{"compound": "LaFeSiH", "space_group": "P4/nmm", "system": "double counting: fixed, bands: pbesol, kelvin: 600", "method": "PBEsol+DMFT at 600 K with a fixed double counting, paramagnetic", "paramagnet's gap by DMFT [eV]": 0.0, "mass enhancement by DMFT": 1.30, "electronic heat capacity coefficient γ by DMFT, per formula unit [mJ/(mol K²)]": 6.3, "paramagnet's largest lasting local moment along one axis by DMFT [μB]": 0.30, "largest instantaneous local moment along one axis by DMFT [μB]": 1.72, "lab value": "LaFeSiH (ZrCuSiAs type, P4/nmm): band gap = 0 eV (a metal, no gap)"}
{"compound": "Y3Mn3S8", "space_group": "R-3m", "system": "Ni_Mn defect (4-fold site), 1 in 6", "method": "DFT-PBEsol", "remark": "not the ground state; doubtful", "density of states within about 0.4 eV of the Fermi level [states/eV per atom]": 0.327, "spin polarisation near the Fermi level [%]": 11.45, "net spin moment of the cell [μB]": 23.11}
{"compound": "CuMnP2Se6", "space_group": "C2", "method": "r²SCAN+rVV10", "quadrupole coupling size (Mn) [MHz]": 8.90, "highest NQR line (Mn) [MHz]": 2.57, "field gradient Vzz (P) [×10²¹ V/m²]": -0.68, "field gradient's asymmetry (P)": 0.46}
{"compound": "dicalcium ruthenate", "space_group": "Pbca", "method": "DFT-r2SCAN", "elastic constant (C11) [GPa]": 150, "elastic constant (C12) [GPa]": 123, "elastic constant (C13) [GPa]": 108, "elastic constant (C22) [GPa]": 185, "elastic constant (C23) [GPa]": 118, "elastic constant (C33) [GPa]": 235}
{"compound": "Cu2SiSe3", "space_group": "Cc", "system": "Ni_Cu defect, site 4a at 0.01 0.25 0.5, in the growth that favours it most", "method": "r²SCAN with HSE06 band edges", "formation energy with Fermi level in mid gap [eV]": 1.03}
{"compound": "arsenic trisulfide", "space_group": "C2/m", "system": "p-type conduction", "method": "HSE06 with spin–orbit coupling", "Seebeck coefficient at 300 K (doping 1e+18 per cm³) [μV/K]": 597, "Seebeck coefficient at 300 K (doping 1e+19 per cm³) [μV/K]": 400, "Seebeck coefficient at 300 K (doping 1e+20 per cm³) [μV/K]": 214, "Seebeck coefficient at 300 K (doping 1e+21 per cm³) [μV/K]": 70}
{"compound": "film of W3Zr on amorphous ZrO2", "method": "r²SCAN with HSE06 band edges", "remark": "a learned potential made the glass; doubtful", "hole barrier [eV]": 4.13}
{"compound": "C15H16N2O5S", "space_group": "P-1", "method": "r²SCAN+rVV10", "energy above hull [meV/atom]": 245, "cohesive energy [eV/atom]": 4.87, "density [g/cm³]": 1.49}
{"compound": "chromium diarsenide(100)", "space_group": "C2/m", "system": "7.6 Å film", "method": "PBEsol+DMFT", "largest lasting moment of a d shell in the paramagnet [μB]": 2.783, "largest instantaneous moment of a d shell [μB]": 3.195}
{"compound": "B2 ScZn", "method": "DFT-r2SCAN", "phonon-limited resistivity at 300 K [μΩ cm]": 20.0}
{"compound": "cervantite (antimony tetroxide)", "system": "electron transport", "method": "r²SCAN with spin–orbit coupling", "highest power factor over relaxation time (300 K) [×10¹⁰ W/(m K² s)]": 7.0, "highest power factor over relaxation time (600 K) [×10¹⁰ W/(m K² s)]": 16, "highest power factor over relaxation time (900 K) [×10¹⁰ W/(m K² s)]": 25}
{"compound": "Ti12AuSn3", "space_group": "Pmmm", "method": "DFT-r2SCAN", "states at Fermi level with spin-orbit coupling [per eV per atom]": 0.84}
{"compound": "NiPtBr6", "space_group": "R-3", "method": "vdW-DF-cx", "remark": "not the ground state; doubtful: the gap is so narrow that the bands may be crossed or inverted", "calculated band gap [eV]": 0.08}
{"compound": "Fe6Co", "system": "(11-20)-oriented slab, about 10 Å thick ({321} on the underlying cubic axes), with Mn for the outermost Fe", "method": "HSE12s", "work function [eV]": 4.04}
{"compound": "CePd2Al8", "space_group": "C2/m", "method": "DFT-r2SCAN", "density [g/cm³]": 4.86}
{"compound": "CaMoO3", "space_group": "Pnma", "system": "3d core orbital of molybdenum, reference: molybdenum, in space group 229", "method": "DFT-r2SCAN", "initial state part of the shift [eV]": 1.24}
{"compound": "Mn2FeInN", "space_group": "P4/mmm", "system": "neutral Fe_In defect, 30-atom cell, from the pure elements", "method": "SevenNet-l3i5 (machine-learned potential)", "remark": "doubtful: it relaxed to a cell whose proportions differ from the given one's by over 8%", "formation energy [eV]": 0.21}
{"compound": "Zn2Ti3O8", "space_group": "P63mc", "method": "DFT-r2SCAN", "energy above hull [meV/atom]": 42, "cohesive energy [eV/atom]": 5.84, "density [g/cm³]": 4.72, "lab value": "ZnTi1.5O4 (alloy, spinel, Fd-3m): density = 4.52 g/cm³ (X-ray density)"}
{"compound": "Cs2Hg2UTe4", "space_group": "P2/m", "method": "r²SCAN+rVV10 shifted to the HSE06 gap", "calculated onset above band gap [eV]": 0.61, "onset of direct absorption at 10 per μm [eV]": 2.22, "direct absorption at 589 nm [per μm]": 4.2, "efficiency of an ideal solar cell 0.5 μm thick by direct absorption [%]": 17.7}
{"compound": "Sr4Ir6O19(111)", "space_group": "I23", "system": "terminated by 3 O, with 6 O beneath", "method": "DFT-r2SCAN", "work function [eV]": 5.68}
{"compound": "SrK2SiS3Se", "space_group": "P1", "method": "DFT-r2SCAN", "lowest optical phonon at the zone centre (negative if imaginary) [cm⁻¹]": 66.66, "mean electronic relative permittivity": 3.950, "long-wavelength refractive index (mean over directions)": 1.987}
{"compound": "VMo2Si", "space_group": "P4_2/mmc", "method": "DFT-r2SCAN", "unscreened plasma energy of free electrons [eV]": 4.52, "least unscreened plasma energy over polarisations [eV]": 4.25, "lowest plasmon [eV]": 22.02, "sunlight absorbed by an opaque piece [%]": 38, "daylight through a 10 nm film [%]": 12, "width of hyperbolic range [eV]": 0.00}
{"compound": "TaVN2", "space_group": "P-6", "method": "PET-OMat-S (machine-learned potential)", "formation energy [eV per atom]": -1.11}
{"compound": "a-Ta2O5-MgO (47.1 mol% Ta2O5, balance MgO)", "method": "r²SCAN+rVV10", "remark": "a learned potential made the glass", "electronic dielectric constant": 3.92, "static dielectric constant": 17.6}